Calculated properties

| Compound | Symmetry | Theory | Remark | ΔHf [eV/atom] | measured |
|---|---|---|---|---|---|
| AlCrO3 | R3c | r2SCAN+U | - | -2.9 | - |
| Li3Be2I7 | C2 | r2SCAN+rVV10 | - | -1.0 | - |
| Sr3Zr2O5(O2)2 | Cmc21 | r2SCAN+rVV10 | - | -3.0 | - |
| AgPdCrF6 | F-43m | r2SCAN+U | - | -2.0 | - |
| Hf2ZrTiN4 | P4mm | r2SCAN+SOC | doubtful: it includes the strain energy of another functional's geometry | -1.9 | - |
| Zr2CuAl5 | I4/mmm | GGA-PBE | - | -0.5 | - |
| Ti3CSb | Cmcm | GGA-PBEsol | - | -0.8 | - |
| LuMnF6 | C2/c | r2SCAN+U | - | -3.5 | - |
| dibismuth tetroxide (BiO2) | P4_2/mnm | r²SCAN | - | -1.0 | - |
| LiCeBr4F | I-4 | r2SCAN+rVV10 | - | -2.1 | - |
| wurtzite ZnS | P63mc | r²SCAN | - | -1.0 | ZnS (phase not stated): formation enthalpy = -206 kJ/mol (298 K) |
| Mn3Os | P4/mmm | r²SCAN | - | -0.1 | - |
| LiAu2Zn | Fm-3m | r²SCAN | - | -0.4 | - |
| GdCu2O4Cl | P4/mmm | r²SCAN | - | -1.4 | - |
| NaLi3N | R3m | r2SCAN+rVV10 | - | -0.3 | - |
| MgHgS2 | P-4m2 | LDA | - | -0.8 | - |
| Zr3Mo3BP2 | P-62m | r²SCAN | - | -0.9 | - |
| CaAl2Ge2 | P-3m1 | GGA-PBE | - | -0.4 | - |
| αII-oxovanadium(V) phosphate | - | r2SCAN+rVV10 | - | -2.5 | VO(PO4) (phase not stated): formation enthalpy = -1658.5 kJ/mol, or -2.4556 eV/atom (298 K) |
| NaPS2 | P21/m | HSE06+D3 | - | -0.7 | - |
| ScReC2 | P6_3/mmc | r²SCAN | - | -0.4 | - |
| TlHgF3 | Pm-3m | GGA-PBE | - | -1.5 | - |
| VAlNAs | P3m1 | r²SCAN | - | -0.5 | - |
| Li2PtH2 | I4/mmm | r2SCAN+D4 | - | -0.6 | - |
| U2RuSb4 | P-4m2 | r2SCAN+rVV10 | - | -0.4 | - |
| LiBa2(BO3)F2 | Pmc2_1 | r²SCAN | - | -3.2 | - |
| Na11Mn8(PO4)P8 | C2 | r²SCAN | - | -1.1 | - |
| Ta3TiC4 | P4/mmm | GGA-PBEsol | - | -0.8 | - |
| GeHSeF | P2_1 | r²SCAN | - | -0.9 | - |
| Ti2NbB4 | Immm | r²SCAN | - | -1.0 | - |
| InSnPN4 | I-4 | r²SCAN | - | -0.2 | - |
| K6HCl3 | P3m1 | r2SCAN+rVV10 | - | -1.4 | - |